Calculated properties

Ziman's formula (on r2SCAN's electron-phonon coupling, with PBEsol's spin-orbit correction) gives Ir4ZnAl3 (space group Im-3m) (spin-orbit: if heavy) a rise of the phonon-limited resistivity with temperature at 300 K in r2SCAN, with any correction for spin-orbit coupling of 0.382 % per K.